DFT results

CoHPO3·H2O in P1 | r²SCAN+U+rVV10 | volume of the conventional unit cell (9 atoms): 104.1 Å³